At the r²SCAN level, NpLuF8 (space group P422) shows a ΔH$_f$ of -3.86 eV per atom.

According to r2SCAN+rVV10, Bi$_2$AuAc (space group I4/mmm, tetragonal) has a net magnetization of 0.00 μB per atom.